According to r2SCAN+rVV10, triclinic K<sub>11</sub>Cd<sub>2</sub>Sb<sub>5</sub> [P-1] has a total magnetic moment per formula unit of 0.00 μ_B. At the TPSS level, cubic MoP<sub>2</sub> [Pa-3] (remark: another spin order may be lower) shows a net moment per formula unit of 2.21 μB. At the DFT-PBEsol level, monoclinic Zr<sub>8</sub>Co<sub>6</sub>PdPt [P2/m] (remark: doubtful; another spin order may be lower) shows a magnetic moment of 1.78 μB/formula unit. At the DFT (r2SCAN) level, monoclinic K<sub>3</sub>MnN<sub>3</sub> [C2/m] shows a magnetic moment of 0.00 μB/formula unit. According to DFT (r2SCAN), monoclinic TiSnO<sub>4</sub> [Pc] has a magnetic moment of 0.00 μB/formula unit. According to HSE06+D3, TaRe7Te8Se8Cl32 [P1] (remark: the magnetic order is undecided) has a total magnetic moment per formula unit of 2.00 μ_B. According to DFT (r2SCAN), cubic FeSi [F-43m] (remark: another spin order may be lower) has a net magnetic moment of 2.30 μB per formula unit. According to DFT-PBEsol, V4Co3Ni5Sn4 [P-43m] (remark: doubtful) has a total spin moment per formula unit of 0.43 μB. According to r2SCAN+rVV10, Pb3Ta4O13 [R3m] has a net magnetic moment of 0.00 μB/formula unit. According to r2SCAN+D3(BJ), monoclinic OsHBr<sub>6</sub> [C2/m] has a magnetic moment of 0.00 μB/formula unit. At the DFT (r2SCAN) level, orthorhombic Y<sub>7</sub>Al<sub>2</sub>Te<sub>2</sub> [Imm2] shows a total magnetization of 0.00 μB per formula unit. According to DFT (r2SCAN), trigonal In<sub>2</sub>Ti<sub>5</sub>N<sub>4</sub> [P-3m1] has a total magnetic moment of 0.00 μB/formula unit. At the DFT (r2SCAN) level, Chevrel-phase Mo<sub>3</sub>S<sub>4</sub> shows a total spin moment per formula unit of 0.00 μB. According to DFT (r2SCAN), rhombohedral ScMg<sub>6</sub> [R-3m] has a net magnetic moment of 0.00 μB per formula unit. According to DFT (r2SCAN), cubic YCo<sub>13</sub> [Fm-3c] has a total magnetic moment per formula unit of 22.44 μ_B. According to optB88-vdW, monoclinic Fe<sub>2</sub>CoPt<sub>6</sub>Ni<sub>3</sub> [C2/m] (remark: another spin order may be lower) has a magnetic moment of 12.65 μB per formula unit. According to DFT (r2SCAN), rhombohedral Na<sub>3</sub>AuS<sub>2</sub> [R-3c] has a total magnetic moment per formula unit of 0.00 μB. According to DFT (r2SCAN), orthorhombic TaRh<sub>2</sub>B [Pnma] has a total spin moment per formula unit of 0.00 μB. According to r2SCAN+rVV10, triclinic Li<sub>2</sub>Cr<sub>2</sub>O<sub>7</sub> [P-1] has a magnetic moment of 0.00 μB per formula unit. At the DFT (r2SCAN) level, tetragonal LiMg<sub>6</sub>GaO<sub>8</sub> [P4/mmm] shows a magnetic moment of 0.00 μB/formula unit. According to DFT-PBEsol, Cr2AlC [C2/m] (remark: another spin order may be lower) has a net moment per formula unit of 1.32 μB. At the DFT (r2SCAN) level, hexagonal TlSc<sub>4</sub>S<sub>3</sub> [P6<sub>3</sub>/mmc] shows a magnetic moment per formula unit of 0.00 μB. At the DFT (r2SCAN) level, tetragonal SrLa<sub>2</sub>Si<sub>6</sub>ON<sub>10</sub> [P4bm] shows a net moment of 0.00 μB/formula unit. At the DFT (r2SCAN) level, hexagonal Li<sub>2</sub>CuAs [P6<sub>3</sub>/mmc] shows a total magnetic moment of 0.00 μB/formula unit. At the hybrid DFT (HSE06) level, Cu2CoBr4 [I-42m] (remark: other calculations of this phase find no net moment) shows a magnetic moment of 3.00 μB/formula unit. According to r2SCAN+U, orthorhombic V<sub>2</sub>O<sub>3</sub>F [Cmcm] has a net moment per formula unit of 0.00 μB. According to r2SCAN+rVV10, tetragonal ThMnPN [P4/nmm] has a total magnetization of 0.00 μB per formula unit. According to DFT-PBE, rhombohedral Fe<sub>5</sub>Ni<sub>3</sub>Pt<sub>2</sub> [R-3m] (remark: another spin order may be lower) has a total spin moment of 17.36 μB/formula unit. At the r2SCANh level, tetragonal Ag<sub>2</sub>MnSnS<sub>4</sub> [I-4] shows a net magnetic moment of 0.00 μB/formula unit. At the r2SCANh level, monoclinic AgP<sub>2</sub> [P2<sub>1</sub>/c] shows a magnetic moment of 0.00 μB/formula unit. At the DFT (r2SCAN) level, tetragonal MnPd<sub>2</sub>PtNi<sub>4</sub> [P4/mmm] (remark: another spin order may be lower) shows a magnetic moment of 8.24 μB/formula unit. According to r2SCAN+rVV10, CsH2AsO4 [Fdd2] has a total magnetic moment of 0.00 μB per formula unit.